First-principles data

Formula  Space group  Functional  Result
Pt  Fm-3m  GFN1-xTB (tight binding)  volume of the conventional unit cell (4 atoms) 69.10 Å³
Ti2MoGe2Si4  C222  GGA-PBEsol  volume of the conventional unit cell 254.7 Å³; number of formula units Z 2
HoOBr  P4/nmm  GGA-PBE  volume of the conventional unit cell (6 atoms) 138.7 Å³
Gd(NO3)(OH)2  #4  GGA-PBE  volume of the conventional unit cell (18 atoms) 192.4 Å³
L12 Fe3Pt  -  PET-OMat-S (machine-learned potential)  volume of the conventional unit cell 52.23 Å³; number of atoms in the cell 4; volume per atom 13.06 Å³
LaSeCl  #62  PET-MAD-S 1.6+D3(BJ) (machine-learned potential)  volume of the conventional unit cell 298.9 Å³; number of formula units Z 4; volume per atom 24.91 Å³
MgBeB2C  #62  GGA-PBE  volume of the conventional unit cell (20 atoms) 180.4 Å³
Cr  Im-3m  GGA-PBEsol  volume of the conventional unit cell 22.35 Å³; number of atoms in the cell 2
niobium nitride  #186  MACE-MPA-0 (machine-learned potential)  volume of the conventional unit cell 51.84 Å³; number of formula units Z 2; volume per atom 12.96 Å³
CuGe2Sb3  Imm2  r²SCAN  volume of the conventional unit cell 332.8 Å³; number of atoms in the cell 12
WNi3  #194  r²SCAN  volume of the conventional unit cell 93.22 Å³; number of formula units Z 2
CrOs2Be  Fm-3m  r²SCAN  volume of the conventional unit cell (16 atoms) 192.5 Å³